Calculations on holes in orthorhombic Ga₂Se₃ with HSE06 + SOC yield a 600 K Seebeck coefficient when doped to 1e+18 carriers per cubic centimeter of 634 uV/K, a 600 K Seebeck coefficient when doped to 1e+19 carriers per cubic centimeter of 436 uV/K, a 600 K Seebeck coefficient when doped to 1e+20 carriers per cubic centimeter of 241 uV/K and a 600 K Seebeck coefficient when doped to 1e+21 carriers per cubic centimeter of 71 uV/K.
With HSE06 + SOC, we obtain for electrons as charge carriers in cubic Cu₃N a 600 K Seebeck coefficient when doped to 1e+18 carriers per cubic centimeter of -539 uV/K, a 600 K Seebeck coefficient when doped to 1e+19 carriers per cubic centimeter of -343 uV/K, a 600 K Seebeck coefficient when doped to 1e+20 carriers per cubic centimeter of -160 uV/K and a 600 K Seebeck coefficient when doped to 1e+21 carriers per cubic centimeter of -45 uV/K.